crystal, space group, theory, remark, result
V₄Ti₂O₉, "P3̄c1, no. 165", HSE06, -, net moment 0.00 μB/formula unit
RhRuAs, "P4/nmm, no. 129", r2SCAN, -, net moment per formula unit 0.00 μB
HfTaMnAu9, I4/mmm, r2SCAN, doubtful; another spin order may be lower, total magnetic moment per formula unit 6.46 μB
dihafnium sulfide, "P6₃/mmc, no. 194", r2SCAN+rVV10, -, total magnetic moment 0.00 μB per formula unit
Mg2SiO4, Fd-3m, r2SCAN+rVV10, -, magnetic moment 0.00 μB per formula unit
NiFe₅, "Cmmm, no. 65", PBE, -, total magnetic moment per formula unit 11.68 μB
TiPbLiH₆, "F4̄3m, no. 216", PBE, another spin order may be lower, total spin moment 0.50 μB/formula unit
PuPbTl₂Cl₈, "P2/m, no. 10", r2SCAN+rVV10, -, net magnetic moment 4.00 μB/formula unit
CuC₂N₂S₂, "P1̄, no. 2", r2SCAN+D4, not the ground state, total spin moment 1.00 μB per formula unit
V₃MnO₄, "I4/mmm, no. 139", r2SCAN+U, the magnetic order is undecided, magnetic moment per formula unit 0.00 μB
GaMn₄Nb, "F4̄3m, no. 216", r2SCAN, -, M_tot per f.u. 0.00 Bohr magnetons
Rb2In7Bi, P-4m2, r2SCAN+rVV10, -, total spin moment 0.00 μB/formula unit
BeZn₂Si₃N₆, "Pna2₁, no. 33", HSE06, -, magnetic moment per formula unit 0.00 μB
AlTc, "P4/mmm, no. 123", r2SCAN, -, total magnetic moment 0.00 μB per formula unit
VK₂Br₂F₄, "I4/mmm, no. 139", r2SCAN, -, net magnetic moment 1.00 μB per formula unit
In₃LiCo₄, "P4/mmm, no. 123", PBEsol, another spin order may be lower, M_tot per f.u. 1.42 Bohr magnetons
PbFe₇, "I4/mmm, no. 139", optB86b-vdW, another spin order may be lower, magnetic moment per formula unit 16.07 μB
cadmium(II) telluride, "Pnnm, no. 58", r2SCAN+rVV10, -, total magnetic moment 0.00 μB/formula unit
Tl₃Sc₇, "Immm, no. 71", r2SCAN, the magnetic order is undecided, total magnetic moment 3.94 μB/formula unit
RhZr, "Cmcm, no. 63", r2SCAN, -, magnetic moment 0.00 μB per formula unit
HgIrTi₆, "Pm3̄, no. 200", r2SCAN, -, net magnetic moment 0.00 μB per formula unit
wurtsalt ZrZnN₂, -, r2SCAN, -, magnetic moment 0.00 μB per formula unit
MnCo7, Fm-3m, LDA, -, total magnetization 10.35 μB per formula unit
AlZn₂CuSe₄, "I4̄, no. 82", r2SCAN, -, total spin moment per formula unit 0.00 μB